Computed values

Pt(111)/monolayer PtSe$_2$ junction by r2SCAN+rVV10 -> unrelaxed work of separation 1.49 J/m², spacing 2.30 Å, work function of the contact 5.83 eV, change of vacuum level on adding the sheet -0.699 eV
Ti(10$\bar{1}$0)/monolayer PdS$_2$ junction by r2SCAN+rVV10 (remark: the sheet didn't stay whole) -> unrelaxed work of separation 7.543 J/m², spacing 1.08 Å, work function of the contact 3.924 eV, change of vacuum level on adding the sheet 1.339 eV
TiS$_2$/monolayer Sb$_2$Te$_3$ junction by r2SCAN+rVV10 -> unrelaxed work of separation 0.294 J/m², spacing 3.28 Å, work function of the contact 5.92 eV, change of vacuum level on adding the sheet -0.920 eV
Os(10$\bar{1}$0)/monolayer WSe$_2$ junction by r2SCAN+rVV10 -> unrelaxed work of separation 1.257 J/m², spacing 2.403 Å, work function of the contact 5.173 eV, change of vacuum level on adding the sheet -0.866 eV
Ru(11$\bar{2}$0)/monolayer GaSe junction by r2SCAN+rVV10 (remark: the sheet didn't stay whole) -> unrelaxed work of separation 1.60 J/m², spacing 2.16 Å, work function of the contact 4.46 eV, change of vacuum level on adding the sheet -0.145 eV
Au(111)/monolayer SnO junction by r2SCAN+rVV10 -> unrelaxed work of separation 1.069 J/m², spacing 2.381 Å, work function of the contact 5.172 eV, change of vacuum level on adding the sheet -1.489 eV
TiSe$_2$/monolayer phosphorene junction by r2SCAN+rVV10 -> unrelaxed work of separation 0.306 J/m², spacing 3.375 Å, work function of the contact 5.504 eV, change of vacuum level on adding the sheet -0.298 eV
VN(100)/monolayer WSi$_2$N$_4$ junction by r2SCAN+rVV10 -> unrelaxed work of separation 0.437 J/m², spacing 3.22 Å, work function of the contact 3.79 eV, change of vacuum level on adding the sheet -0.248 eV
RuAl(110)/monolayer ZrSe$_2$ junction by r2SCAN+rVV10 -> unrelaxed work of separation 1.39 J/m², spacing 2.32 Å, work function of the contact 4.85 eV, change of vacuum level on adding the sheet 0.207 eV
TiC(100)/monolayer GaS junction by r2SCAN+rVV10 -> unrelaxed work of separation 0.461 J/m², spacing 2.954 Å, work function of the contact 4.636 eV, change of vacuum level on adding the sheet -0.389 eV